DFT results

SmSeCl (Pmmn) / r2SCAN+rVV10 / average electron effective mass 0.83 m0
W2Al (P-3m1) / EAM (force field) (remark: without LO-TO splitting) / highest phonon wavenumber at q = 0 (without LO–TO splitting) 298 cm^-1
MnUSe4 (P2/m) / r2SCAN+rVV10 / Mn-3d N(EF) per eV per Mn atom 0.31 / U-6d N(EF) per eV per U atom 0.10 / U-5f N(EF) per eV per U atom 0.36 / Se-4p N(EF) per eV per Se atom 0.23
N2H4·H2O (P3_121) / r2SCAN+rVV10 / average O Bader charge -1.31 e / average N Bader charge -0.80 e / average H Bader charge 0.48 e
Rb3HoAc2Te6 (C2/m) / DFT-HSE06 (remark: 4f levels left out) / calculated minimum vertical gap between the valence and conduction bands 2.74 eV
NiRhCu3 (Cc) / DFT-r2SCAN / worst-axis ρ0λ 18.6 ×10⁻¹⁶ Ω m² / degree of transport spin polarisation 36 %
(010) strontium thiogallate surface (Fddd), terminated by S over 2 Sr, from the bulk band edges / DFT-r2SCAN / E_vac − E_VBM 5.31 eV
bct triiron boride / PBEsol+DMFT at 600 K with a fixed double counting / percentage of magnetic-ion-derived states at the poorer edge of the DMFT gap Eg, reported as 0 if Eg is zero or set by a wide band 0.00 %
rhombohedral Al2O3(0001) covered by hexagonal Sc2O2S(0001) / r2SCAN+rVV10 with HSE06 band edges / ΔEv (Sc2O2S relative to Al2O3) 0.88 eV / ΔEc (Sc2O2S relative to Al2O3) -4.08 eV
Ti3Ru (Fm-3m) / DFT-r2SCAN / heat of formation -0.36 eV atom⁻¹
wurtz-stannite Cu2CdSiSe4, N_Se, site 2a at 0 0.29 0.16 / r2SCAN with HSE06 band edges (remark: further charges may be stable) / zero-phonon line energy E_ZPL for capture of an electron by the defect with charge 0 1.18 eV / Franck-Condon shift dFC for capture of an electron by a center of charge 0 0.13 eV / luminescence band maximum for radiative capture of an electron by the defect with charge 0 1.06 eV / emission bandwidth at 300 K for electron capture by a center of charge 0 0.19 eV
Ti5Ni4Ru (P4/mmm) / DFT-r2SCAN / abs. cross section per particle volume (small sphere in water, 400–700 nm) 9.7 μm²/μm³ / abs. cross section per particle volume (small sphere in water, 700–1350 nm) 8.0 μm²/μm³